Simulation summary

| Compound | Theory | Remark | Refractive index at 1550 nm |
|---|---|---|---|
| melt-quenched amorphous Ge₀.₁₄Sb₀.₁₄Se₀.₇₂ | r2SCAN with HSE06's shift | a learned potential made the glass | 2.752 |
| melt-quenched amorphous Sb₀.₅₃Te₀.₀₆Se₀.₃S₀.₁₁ | r2SCAN with HSE06's shift | a learned potential made the glass | 4.292 |
| melt-quenched amorphous Ge₀.₃₆S₀.₆₄ | r2SCAN with HSE06's shift | a learned potential made the glass | 2.190 |
| melt-quenched amorphous Ge₀.₂Sb₀.₂₄Te₀.₂₆Se₀.₃ | r2SCAN with HSE06's shift | a learned potential made the glass | 4.062 |
| melt-quenched amorphous Ge₀.₂₆Te₀.₆₇Se₀.₀₇ | r2SCAN with HSE06's shift | a learned potential made the glass | 4.231 |
| melt-quenched amorphous Ge₀.₃₇Te₀.₂₆Se₀.₃₇ | r2SCAN with HSE06's shift | a learned potential made the glass | 3.353 |
| melt-quenched amorphous Ge₀.₃Te₀.₃₈Se₀.₃₂ | r2SCAN with HSE06's shift | a learned potential made the glass | 3.227 |